Simulation summary

| crystal | symmetry | theory | remark | result |
|---|---|---|---|---|
| Ga1 Pd1 | Pnma | DFT (r2SCAN) | doubtful: it relaxed to a cell whose proportions differ from the given one's by over 8% | volume of the conventional unit cell (Z = 4) 125.1 Å³; volume per atom 15.64 Å³ |
| Cu2 Ru1 W1 | Cmcm | DFT (r2SCAN) | - | volume of the conventional unit cell 211.2 Å³; number of formula units Z 4 |
| Al1 Mg1 Rh2 | P4/mmm | DFT (r2SCAN) | - | volume of the conventional unit cell 55.64 Å³; number of formula units Z 1 |
| N1 Sc1 Sn1 Ti1 | P$\bar{6}$m2 | MACE-MPA-0 (machine-learned potential) | - | volume of the conventional unit cell 126.5 Å³; number of formula units Z 2 |
| Ag1 Cu3 Ti4 Zr4 | I4mm | DFT (PBEsol) | - | volume of the conventional unit cell 414.1 Å³; number of atoms in the cell 24 |
| Ti26Ta3Nb3N32 | R3m | DFT (r2SCAN) | - | volume of the conventional unit cell (hexagonal axes) 1866 Å³; number of formula units Z 3; volume per atom 9.720 Å³ |
| Ag1 Au1 Sn1 | P4/nmm | DFT (r2SCAN) | - | volume of the conventional unit cell 122.0 Å³; number of atoms in the cell 6 |
| CsCl-type RuSi | Pm-3m | DFT-LDA | - | volume of the conventional unit cell 24.31 Å³; number of formula units Z 1 |